formula & space group & functional & electron density of states mass [m_e] & effective density of conduction states at 300 K [per cm³] & distance to the next conduction band [eV] & hole mass [m_e] & hole density of states mass [m_e] & effective density of valence states at 300 K [per cm³] \\
\hline
trigonal Sn2As2Se5 & P-3m1 & r²SCAN+rVV10 & 0.37 & 5.7e+18 & 0.39 & 0.19 & 0.91 & 2.2e+19 \\
monoclinic C12H12N4O8P2Zn2 & P21/c & r²SCAN+rVV10 & 11 & 9.2e+20 & 0.00 & 15 & 17 & 1.8e+21 \\